Compound  Space group  Case  Functional  Remark  Result
cubic UBe13  Fm-3c  -  r2SCAN meta-GGA  -  electrons per atom (filled shells, U 6d) 2.7; band centre from the Fermi level (filled shells, U 6d) -2.80 eV; electrons per atom (filled shells, U 5f) 2.7; band centre from the Fermi level (filled shells, U 5f) -0.50 eV
hexagonal La2Os2Cl  P63/mmc  -  r²SCAN+rVV10  -  resistivity times mean free path along worst axis 146 ×10⁻¹⁶ Ω m²
monoclinic AgGa2Al3  C2/m  -  r2SCAN meta-GGA  -  resistivity times mean free path along worst axis 8.93 ×10⁻¹⁶ Ω m²
Ti4Ta3Nb4  C2/m  -  r2SCAN meta-GGA  -  formation energy 0.04 eV/atom
film of Sb2Te (0001) (P-3m1) on Bi2O2Se (103) (I4/mmm)  -  -  r²SCAN+rVV10  -  shortest distance across 3.15 Å
LiNi2Si  Fm-3m  -  r2SCAN meta-GGA  -  states at the Fermi level 0.54 per eV per atom
monoclinic ordered AuAlSe0.5S1.5  C2  -  optB88-vdW+U  -  mean electron effective mass 0.31 m_e
monoclinic ZrO2  P21/c  carbon dopant on an oxygen site paired with an interstitial hydrogen atom  HSE06 hybrid DFT  C_O–H_i(+5) may not be converged  transition level above valence band (+5/+3) 2.28 eV; transition level below conduction band (+5/+3) 2.92 eV
NaCl-type ErBi  -  hole-type charge carriers  HSE06 hybrid DFT  -  Seebeck coefficient at 300 K (doping 1e+18 per cm³) -5 μV/K; Seebeck coefficient at 300 K (doping 1e+19 per cm³) -5 μV/K; Seebeck coefficient at 300 K (doping 1e+20 per cm³) -5 μV/K; Seebeck coefficient at 300 K (doping 1e+21 per cm³) 5 μV/K
orthorhombic Y2Rh4Sn3  Cmce  -  r2SCAN meta-GGA  -  electrons per atom (filled shells, Sn 5p) 2.7; band centre from the Fermi level (filled shells, Sn 5p) -3.56 eV
Ti2NiPd6  Fmmm  -  r2SCAN meta-GGA  -  shear modulus 62.0 GPa; Young's modulus 167 GPa; Poisson ratio 0.34; density 10.1 g/cm³; hydrostatic bulk modulus 178 GPa; universal anisotropy index 0.65
Be2GeSiP4  I-4  electrons  HSE06 with spin–orbit coupling  -  Seebeck coefficient at 900 K (doping 1e+18 per cm³) -558 μV/K; Seebeck coefficient at 900 K (doping 1e+19 per cm³) -364 μV/K; Seebeck coefficient at 900 K (doping 1e+20 per cm³) -203 μV/K; Seebeck coefficient at 900 K (doping 1e+21 per cm³) -106 μV/K
tetragonal CaAg2Ge2  I4/mmm  -  r2SCAN meta-GGA  -  density of states within about 0.2 eV of the Fermi level 0.282 states/eV per atom
rhombohedral ZnAlNSe  R3m  -  r2SCAN meta-GGA  -  density 4.943 g/cm³; mean distance to the nearest neighbour 2.087 Å; lattice constant a 3.434 Å; lattice constant c 18.29 Å; mean distance from the N site to its 4 nearest neighbours 2.016 Å
Rb3ICl2  P-3m1  -  r²SCAN+rVV10  -  hole mass (in the ab plane) 2.2 m_e
orthorhombic Ca2FeB10  Pbam  -  r2SCAN meta-GGA  -  net magnetic moment 0.00 μB/atom
weberite-type Cd2Sb2O7  -  -  r2SCAN meta-GGA  -  bulk over shear modulus 1.98; longitudinal sound speed 6.40 km/s; transverse sound speed 3.51 km/s; mean sound speed 3.91 km/s; Debye temperature 503 K; minimum lattice thermal conductivity 1.4 W/(m K)
tetragonal YPt5Sb  P4/mmm  -  r2SCAN meta-GGA  -  interband ε2 (0.5 eV) 34; interband ε2 (0.75 eV) 27; interband ε2 (1 eV) 23; interband ε2 (1.25 eV) 31; interband ε2 (1.5 eV) 47; interband ε2 (2 eV) 39
rhombohedral Ca2Zn17  R-3m  -  r2SCAN meta-GGA  -  plasma frequency 4.81 eV; rms Fermi velocity 6.70 ×10⁵ m/s; resistivity times mean free path 15.2 ×10⁻¹⁶ Ω m²; lowest plasma frequency 4.79 eV; highest plasma frequency 4.83 eV; resistivity times mean free path along best axis 14.9 ×10⁻¹⁶ Ω m²
Sc6Ge2SbTe3  C2/m  -  r2SCAN meta-GGA  metallic, and in good metals electrons carry most of the heat  bulk over shear modulus 1.55; longitudinal sound speed 4.99 km/s; transverse sound speed 2.93 km/s; mean sound speed 3.25 km/s; Debye temperature 335 K; minimum lattice thermal conductivity 0.72 W/(m K)
Li2TcI6  R-3  (0001) surface  r²SCAN+rVV10  -  surface semilocal electron affinity 5.17 eV; surface semilocal ionisation energy 6.36 eV
Nb3Ga/GaAs (110) interface  -  -  r2SCAN meta-GGA  -  interface energy 0.46 J/m²
Fe2NiGe2  Pmma  -  r2SCAN meta-GGA  -  log moment slope with log volume 1.12; hydrostatic bulk modulus 139 GPa
tetragonal Y5IrZn4  P4/mmm  neutral zinc antisite on the yttrium site (site 3 of 3), supercell of 40 atoms  r²SCAN+SOC  -  density of states within about 0.4 eV of the Fermi level 0.664 states/eV per atom
hexagonal Hf4AlC2S  P-6m2  -  r2SCAN meta-GGA  -  colour CIELAB (L*) 73; colour CIELAB (a*) 4; colour CIELAB (b*) 4; colour CIELAB (C*) 6
orthorhombic Cs3Pt  Pnma  -  r2SCAN meta-GGA  the magnetic order is undecided  net magnetic moment 0.16 μB/atom
orthorhombic TaFeRhPt  Pmmm  -  r2SCAN meta-GGA  -  site moments (Ta) -0.45 μB; site moments (Fe) 2.61 μB; site moments (Rh) 0.11 μB; site moments (Pt) 0.05 μB
rhombohedral SrAu2In  R-3m  -  r2SCAN meta-GGA  -  calculated band gap 0.00 eV
monoclinic Cd2MgSeTe2  Cm  -  PET-MAD-S 1.6 (machine-learned potential)  -  lowest optical phonon at the zone centre (negative if imaginary) 37.53 cm⁻¹; mean lattice thermal conductivity at 300 K 4.595 W/(m K); mean lattice thermal conductivity at 300 K with a single isotope of each element 4.687 W/(m K)
cubic BaSrCaSeO6  F-43m  300 K  r2SCAN meta-GGA  -  cubic forces at classical thermal displacements percent of harmonic 11; four phonon percent of heat carrying phonons scattering 37; tunnelling percent of conductivity 18
c-In2O3  -  +1.5% biaxial strain parallel to (111)  r2SCAN meta-GGA  -  static dielectric constant 11.0
MgCoAl4  Pmma  -  r2SCAN meta-GGA  -  interband ε2 (0.5 eV) 33; interband ε2 (0.75 eV) 40; interband ε2 (1 eV) 34; interband ε2 (1.25 eV) 30; interband ε2 (1.5 eV) 28; interband ε2 (2 eV) 33